First-principles data

Ni4Ti4Ge7 (I4/mmm) by GGA-PBE → cell volume 857.4 Å³, number of atoms in the cell 60
Br1 Pb1 Se1 Tl1 (P4/mmm) by optB86b-vdW → cell volume (4 atoms) 127.5 Å³
Cd1 K2 S4 Sn1 (I-42m) by r²SCAN → cell volume (Z = 2) 411.6 Å³
Ag1 Cu1 Fr2 O4 (Amm2) by r²SCAN → cell volume 389.2 Å³, number of atoms in the cell 16
wolframite-type MgWO4 (P2/c) by revPBE+D3 → cell volume (12 atoms) 132.7 Å³
MgHfN2 (I41/amd) by r²SCAN → cell volume 177.9 Å³, number of formula units Z 4, volume per atom 11.12 Å³
WN (P63/mmc) by GGA-PBEsol → cell volume 39.87 Å³, number of atoms in the cell 4, volume per atom 9.967 Å³
Br5 Na3 Rb2 (C2/m) by r²SCAN → cell volume (20 atoms) 650.3 Å³
K2C4N4IBr (C2/m) by r²SCAN → cell volume 588.2 Å³, number of formula units Z 2, volume per atom 24.51 Å³
Hf2 K1 O6 Sc1 (Amm2) by PET-OMat-S (machine-learned potential) → cell volume (20 atoms) 279.8 Å³
O4 Si1 Ti1 (Pmc21) by r²SCAN → cell volume 217.1 Å³, number of atoms in the cell 12
Ag2 S1 Se3 Sn1 Zn1 (Cm) by r²SCAN → cell volume (Z = 2) 406.4 Å³
Nb1 W3 (P4/mmm) by HISS → cell volume (4 atoms) 64.47 Å³
alpha-Pb3V2O8 (C2) by r2SCAN+rVV10 → cell volume (Z = 2) 384.0 Å³, volume per atom 14.77 Å³
Pb5 S1 Se4 (Immm) by GGA-PBE → cell volume 589.2 Å³, number of formula units Z 2
Ga5 O12 Sc3 (Ia-3d) by r²SCAN → cell volume (Z = 8) 1707 Å³